Calculated properties

Compound & Space group & Case & Method & Result \\
\hline
triclinic IrP$_3$O$_9$ & P$\bar{1}$ & - & r²SCAN & effective mass of electrons at an angle of 15° to [111] 2.1 m_e; electron effective mass in a direction tilted 18 degrees from the a axis 3.5 m_e; electron effective mass m$_e$* (19° off the b-axis) 5.9 m_e \\
tetragonal KAlSiS$_4$ & I$\bar{4}$ & at 300 kelvin & r2SCAN+rVV10 & phononic part of the thermal conductivity 1.4 W/m·K; monoisotopic lattice thermal conductivity 1.4 W/m·K; lattice thermal conductivity of a polycrystal with 100 nm grains 1.3 W/m·K; phonon thermal diffusivity 1.0 mm²/s; C$_V$ per unit volume 1.39 MJ/(m³ K); heat-capacity-weighted anharmonic linewidth (% of frequency) 4.6 \\